| Crystal | Space group | Case | Theory | Formation energy of the interstitial with the Fermi level at midgap, referenced to the pure element [eV] |
|---|---|---|---|---|
| Cu4Sn7S16 | R3m, rhombohedral | interstitial Co atom | the study of a defect (r2SCAN, against HSE06's band edges) | -0.08 |